Computed values

| Crystal | Symmetry | Case | Functional | Average DOS within approximately ±0.2 eV of the Fermi level [states/eV per atom] | Spin polarisation of the electronic states near the Fermi level [%] | Maximum spin magnetic moment on a single atom [μB] |
|---|---|---|---|---|---|---|
| Co5Ag3 | P3m1 | spins ferromagnetic | r²SCAN | 0.666 | -61.17 | 1.989 |